Calculated properties

Compound & System & Method & Work function [eV] \\
\hline
MoB (molybdenum monoboride) & (100)-oriented film, roughly 8 angstroms thick & r²SCAN & 4.35 \\
RuIr3Co & (001) film, about 10 Å thick (on the ordered crystal's own axes) & GGA-PBEsol & 5.29 \\